Simulation summary

Crystal; Symmetry; Functional; 400–700 nm absorption cross section per volume of a sphere in water in the small-particle limit [μm²/μm³]; 700–1350 nm absorption cross section per volume of a sphere in water in the small-particle limit [μm²/μm³]
Y2MgS3; I4/mmm, No. 139; r2SCAN meta-GGA; 34; 7.9